DFT results

According to MS-B86bl, Ti2GaN in R3m has a unit cell volume (hexagonal axes, Z = 3) of 156.2 Å³ and a volume per atom of 13.02 Å³.
According to DFT (r2SCAN), Zr3SiB5 in Cmcm has a volume of the conventional unit cell (Z = 4) of 416.2 Å³.
At the MACE-MPA-0+D3(BJ) (machine-learned potential) level, Cd1 Hg1 Te3 Zn1 in Cm, monoclinic shows a unit cell volume (Z = 2) of 393.9 Å³.
According to r²SCAN+U, Be2 Mn1 O4 in Cmmm, orthorhombic has a unit-cell volume (14 atoms) of 109.9 Å³ and a volume per atom of 7.850 Å³.
According to DFT-PBEsol, tetragonal WO<sub>3</sub> in P4/ncc, tetragonal has a unit cell volume (16 atoms) of 216.9 Å³.
At the r²SCAN+rVV10 level, Be1 Mg1 Te2 in I-42d, tetragonal shows a unit cell volume of 440.0 Å³ and a number of formula units Z of 4.
At the DFT-PBEsol level, ZnCdGa4O8 in F-43m shows a cell volume V of 614.9 Å³ and a number of atoms in the cell of 56.
According to PET-OMAD-S (machine-learned potential), Ag1 Bi1 O12 V4 in P-1, triclinic has a conventional cell volume of 267.7 Å³, a number of atoms in the cell of 18 and a volume per atom of 14.87 Å³.
According to DFT-PBEsol, Ba1 O6 Pb1 Ta2 in P4/mmm, tetragonal has a cell volume (Z = 1) of 133.6 Å³.
According to r²SCAN+rVV10, ordered CuAlTe<sub>1.5</sub>Se<sub>0.5</sub> in Fmm2, orthorhombic has a volume of the unit cell (32 atoms) of 817.0 Å³ and a volume per atom of 25.53 Å³.
According to PBE0, wurtzite BP in P6<sub>3</sub>mc, hexagonal has a unit cell volume (Z = 2) of 46.28 Å³.
According to DFT (r2SCAN), Mn1 N5 Zr3 in Cm, monoclinic has a volume of the unit cell of 241.4 Å³ and a number of atoms in the cell of 18.